cubic Cu3B7O13Cl, Cu 2p core level, reference: copper, in space group 225 by r2SCAN (remark: Divalent Cu's line probably comes out about 2 eV too low, so even the shift's sign may be wrong) -> initial-state contribution to the core-level shift -0.40 eV